Formula	Space group	Case	Theory	Result
rhombohedral B₁₃C₂	-	temperature: 300 K	r²SCAN	cubic anharmonicity of the forces at classical thermal amplitudes as a percentage of the harmonic term 14; Γ_4ph as a percentage of Γ_total for heat-carrying phonons 1; percentage contribution of tunneling to thermal conductivity 0.00
monoclinic NaGaWO₅	C2/c, #15	-	r²SCAN shifted to the HSE06 gap	n (E ∥ b, λ = 589 nm) 2.09; RI (589 nm, ⊥ bc plane) 2.09; index of refraction along c at a wavelength of 589 nm 2.14
monoclinic CaMgPuN₃	P2₁/m, #11	-	r²SCAN	mean Bader atomic volume of calcium 11.6 Å3; mean Bader atomic volume of magnesium 5.4 Å3; mean Bader atomic volume of plutonium 15.6 Å3; mean Bader atomic volume of nitrogen 15.8 Å3
tetragonal Ba₄Cu	I4/m, #87	-	r²SCAN	calculated band gap 0.00 eV